r²SCAN predicts that Ba2SrSc2O6 [I4/mmm] has a molar heat capacity at constant volume at 50 K of 50 J/(mol K), a molar heat capacity at constant volume at 100 K of 118 J/(mol K), a molar heat capacity at constant volume at 200 K of 196 J/(mol K), a molar heat capacity at constant volume at 298 K of 231 J/(mol K), a molar heat capacity at constant volume at 600 K of 262 J/(mol K) and a molar heat capacity at constant volume at 1000 K of 270 J/(mol K).
r2SCAN+rVV10 gives Ag$_2$GeTe$_2$Se [Cmc2$_1$] a molar heat capacity at constant volume at 50 K of 75.6 J/(mol K), a molar heat capacity at constant volume at 100 K of 117.0 J/(mol K), a molar heat capacity at constant volume at 200 K of 139.2 J/(mol K), a molar heat capacity at constant volume at 298 K of 144.6 J/(mol K), a molar heat capacity at constant volume at 600 K of 148.2 J/(mol K) and a molar heat capacity at constant volume at 1000 K of 149.4 J/(mol K).
r²SCAN gives BaGeTeO$_6$ [P-31c] a molar heat capacity at constant volume at 50 K of 30.6 J/(mol K), a molar heat capacity at constant volume at 100 K of 67.5 J/(mol K), a molar heat capacity at constant volume at 200 K of 126.9 J/(mol K), a molar heat capacity at constant volume at 298 K of 164.7 J/(mol K), a molar heat capacity at constant volume at 600 K of 205.2 J/(mol K) and a molar heat capacity at constant volume at 1000 K of 216.9 J/(mol K).
r²SCAN gives Sn$_3$NiSr [I4mm] a molar heat capacity at constant volume at 50 K of 57.5 J/(mol K), a molar heat capacity at constant volume at 100 K of 97.0 J/(mol K), a molar heat capacity at constant volume at 200 K of 116.5 J/(mol K), a molar heat capacity at constant volume at 298 K of 121.0 J/(mol K), a molar heat capacity at constant volume at 600 K of 123.5 J/(mol K) and a molar heat capacity at constant volume at 1000 K of 124.5 J/(mol K).
r2SCAN+rVV10 predicts that trigonal Cs2LiScI6 [P-3m1] has a molar heat capacity at constant volume at 50 K of 160 J/(mol K), a molar heat capacity at constant volume at 100 K of 210 J/(mol K), a molar heat capacity at constant volume at 200 K of 237 J/(mol K), a molar heat capacity at constant volume at 298 K of 243 J/(mol K), a molar heat capacity at constant volume at 600 K of 248 J/(mol K) and a molar heat capacity at constant volume at 1000 K of 249 J/(mol K).
r²SCAN predicts that delta-Al$_3$FeSi$_2$ [Pbcn] has a molar heat capacity at constant volume at 50 K of 12.6 J/(mol K), a molar heat capacity at constant volume at 100 K of 54.0 J/(mol K), a molar heat capacity at constant volume at 200 K of 108.6 J/(mol K), a molar heat capacity at constant volume at 298 K of 128.4 J/(mol K), a molar heat capacity at constant volume at 600 K of 144.0 J/(mol K) and a molar heat capacity at constant volume at 1000 K of 147.6 J/(mol K).
r²SCAN gives ThSi2-type yttrium disilicide (YSi2) [I4$_1$/amd] a molar heat capacity at constant volume at 50 K of 16.8 J/(mol K), a molar heat capacity at constant volume at 100 K of 39.6 J/(mol K), a molar heat capacity at constant volume at 200 K of 60.3 J/(mol K), a molar heat capacity at constant volume at 298 K of 67.2 J/(mol K), a molar heat capacity at constant volume at 600 K of 72.9 J/(mol K) and a molar heat capacity at constant volume at 1000 K of 74.1 J/(mol K).
r2SCAN+rVV10 predicts that MnTb$_7$Br$_{12}$ [R-3] has a molar heat capacity at constant volume at 50 K of 252 J/(mol K), a molar heat capacity at constant volume at 100 K of 402 J/(mol K), a molar heat capacity at constant volume at 200 K of 470 J/(mol K), a molar heat capacity at constant volume at 298 K of 486 J/(mol K), a molar heat capacity at constant volume at 600 K of 496 J/(mol K) and a molar heat capacity at constant volume at 1000 K of 498 J/(mol K).
r²SCAN predicts that RhScZnO$_4$ [Imma] has a molar heat capacity at constant volume at 50 K of 15.4 J/(mol K), a molar heat capacity at constant volume at 100 K of 47.6 J/(mol K), a molar heat capacity at constant volume at 200 K of 101.5 J/(mol K), a molar heat capacity at constant volume at 298 K of 131.6 J/(mol K), a molar heat capacity at constant volume at 600 K of 161.7 J/(mol K) and a molar heat capacity at constant volume at 1000 K of 170.1 J/(mol K).
r2SCAN+U+rVV10 predicts that titanium(III) oxide chloride (TiOCl) [Pmmn] has a molar heat capacity at constant volume at 50 K of 10.8 J/(mol K), a molar heat capacity at constant volume at 100 K of 28.2 J/(mol K), a molar heat capacity at constant volume at 200 K of 51.3 J/(mol K), a molar heat capacity at constant volume at 298 K of 61.5 J/(mol K), a molar heat capacity at constant volume at 600 K of 70.8 J/(mol K) and a molar heat capacity at constant volume at 1000 K of 73.5 J/(mol K).
r2SCAN+U+rVV10 gives (VO)2F4·3H2O [C2/c] a molar heat capacity at constant volume at 50 K of 36 J/(mol K), a molar heat capacity at constant volume at 100 K of 105 J/(mol K), a molar heat capacity at constant volume at 200 K of 199 J/(mol K), a molar heat capacity at constant volume at 298 K of 250 J/(mol K), a molar heat capacity at constant volume at 600 K of 323 J/(mol K) and a molar heat capacity at constant volume at 1000 K of 360 J/(mol K).
r²SCAN gives C14 Be$_2$Mo [P6$_3$/mmc] a molar heat capacity at constant volume at 50 K of 3.0 J/(mol K), a molar heat capacity at constant volume at 100 K of 14.7 J/(mol K), a molar heat capacity at constant volume at 200 K of 38.4 J/(mol K), a molar heat capacity at constant volume at 298 K of 53.1 J/(mol K), a molar heat capacity at constant volume at 600 K of 68.1 J/(mol K) and a molar heat capacity at constant volume at 1000 K of 72.3 J/(mol K).
r2SCAN+U predicts that DyNiSO$_7$H$_3$ [Pnma] has a molar heat capacity at constant volume at 50 K of 31 J/(mol K), a molar heat capacity at constant volume at 100 K of 78 J/(mol K), a molar heat capacity at constant volume at 200 K of 146 J/(mol K), a molar heat capacity at constant volume at 298 K of 191 J/(mol K), a molar heat capacity at constant volume at 600 K of 257 J/(mol K) and a molar heat capacity at constant volume at 1000 K of 286 J/(mol K).
r²SCAN gives BaRh2O6 [P-31m] a molar heat capacity at constant volume at 50 K of 36.9 J/(mol K), a molar heat capacity at constant volume at 100 K of 75.6 J/(mol K), a molar heat capacity at constant volume at 200 K of 137.7 J/(mol K), a molar heat capacity at constant volume at 298 K of 172.8 J/(mol K), a molar heat capacity at constant volume at 600 K of 208.8 J/(mol K) and a molar heat capacity at constant volume at 1000 K of 218.7 J/(mol K).
r2SCAN+rVV10 gives Ba2ZnSbP [P21/m] a molar heat capacity at constant volume at 50 K of 61.0 J/(mol K), a molar heat capacity at constant volume at 100 K of 95.5 J/(mol K), a molar heat capacity at constant volume at 200 K of 114.5 J/(mol K), a molar heat capacity at constant volume at 298 K of 120.0 J/(mol K), a molar heat capacity at constant volume at 600 K of 123.5 J/(mol K) and a molar heat capacity at constant volume at 1000 K of 124.5 J/(mol K).
r2SCAN+U predicts that Mn$_3$YBa$_4$O$_{12}$ [R-3m] has a molar heat capacity at constant volume at 50 K of 92 J/(mol K), a molar heat capacity at constant volume at 100 K of 198 J/(mol K), a molar heat capacity at constant volume at 200 K of 336 J/(mol K), a molar heat capacity at constant volume at 298 K of 406 J/(mol K), a molar heat capacity at constant volume at 600 K of 470 J/(mol K) and a molar heat capacity at constant volume at 1000 K of 488 J/(mol K).
r2SCAN+rVV10 gives In$_3$YSe$_4$ [R-3m] a molar heat capacity at constant volume at 50 K of 104.8 J/(mol K), a molar heat capacity at constant volume at 100 K of 163.2 J/(mol K), a molar heat capacity at constant volume at 200 K of 188.8 J/(mol K), a molar heat capacity at constant volume at 298 K of 194.4 J/(mol K), a molar heat capacity at constant volume at 600 K of 198.4 J/(mol K) and a molar heat capacity at constant volume at 1000 K of 199.2 J/(mol K).
r2SCAN+rVV10 gives Mo2Te3Se [P3m1] a molar heat capacity at constant volume at 50 K of 42.6 J/(mol K), a molar heat capacity at constant volume at 100 K of 93.6 J/(mol K), a molar heat capacity at constant volume at 200 K of 130.8 J/(mol K), a molar heat capacity at constant volume at 298 K of 140.4 J/(mol K), a molar heat capacity at constant volume at 600 K of 147.0 J/(mol K) and a molar heat capacity at constant volume at 1000 K of 148.8 J/(mol K).
r2SCAN+rVV10 predicts that phosphorus(V) bromide (PBr$_5$) [Pbcm] has a molar heat capacity at constant volume at 50 K of 74.4 J/(mol K), a molar heat capacity at constant volume at 100 K of 107.4 J/(mol K), a molar heat capacity at constant volume at 200 K of 130.2 J/(mol K), a molar heat capacity at constant volume at 298 K of 139.2 J/(mol K), a molar heat capacity at constant volume at 600 K of 146.4 J/(mol K) and a molar heat capacity at constant volume at 1000 K of 148.8 J/(mol K).
r2SCAN+U gives WScCa$_2$O$_6$ [P2$_1$/c] a molar heat capacity at constant volume at 50 K of 25 J/(mol K), a molar heat capacity at constant volume at 100 K of 81 J/(mol K), a molar heat capacity at constant volume at 200 K of 159 J/(mol K), a molar heat capacity at constant volume at 298 K of 197 J/(mol K), a molar heat capacity at constant volume at 600 K of 233 J/(mol K) and a molar heat capacity at constant volume at 1000 K of 243 J/(mol K).
r²SCAN gives SrCu2(TeO3)2Cl2 [P21] a molar heat capacity at constant volume at 50 K of 74 J/(mol K), a molar heat capacity at constant volume at 100 K of 151 J/(mol K), a molar heat capacity at constant volume at 200 K of 228 J/(mol K), a molar heat capacity at constant volume at 298 K of 266 J/(mol K), a molar heat capacity at constant volume at 600 K of 306 J/(mol K) and a molar heat capacity at constant volume at 1000 K of 317 J/(mol K).
r2SCAN+rVV10 gives ditin trisulfide (Sn$_2$S$_3$) [P2$_1$/m] a molar heat capacity at constant volume at 50 K of 37.5 J/(mol K), a molar heat capacity at constant volume at 100 K of 75.0 J/(mol K), a molar heat capacity at constant volume at 200 K of 106.5 J/(mol K), a molar heat capacity at constant volume at 298 K of 116.0 J/(mol K), a molar heat capacity at constant volume at 600 K of 122.5 J/(mol K) and a molar heat capacity at constant volume at 1000 K of 124.0 J/(mol K). Experimentally, Sn2S3 (Pnma) has a heat capacity of 28.711 cal/(mol K) (298 K).
r²SCAN predicts that D023-Ga$_3$Zr [I4/mmm] has a molar heat capacity at constant volume at 50 K of 30.0 J/(mol K), a molar heat capacity at constant volume at 100 K of 67.2 J/(mol K), a molar heat capacity at constant volume at 200 K of 89.6 J/(mol K), a molar heat capacity at constant volume at 298 K of 94.8 J/(mol K), a molar heat capacity at constant volume at 600 K of 98.4 J/(mol K) and a molar heat capacity at constant volume at 1000 K of 99.2 J/(mol K).
r²SCAN gives α-zirconium monosilicide (ZrSi) a molar heat capacity at constant volume at 50 K of 5.6 J/(mol K), a molar heat capacity at constant volume at 100 K of 20.6 J/(mol K), a molar heat capacity at constant volume at 200 K of 37.6 J/(mol K), a molar heat capacity at constant volume at 298 K of 43.6 J/(mol K), a molar heat capacity at constant volume at 600 K of 48.2 J/(mol K) and a molar heat capacity at constant volume at 1000 K of 49.2 J/(mol K).